r2SCAN+rVV10 predicts that K2LaS4U in P2/m has a depth of the other spin channel's band edge below the valence band maximum of 2.76 eV and an E_CBM(opposite spin) − E_CBM of 0.26 eV.